DFT results

We ran r2SCAN on CuCrZrS4 (space group Imma, #74) and found that its ΔHf is -1.24 eV/atom.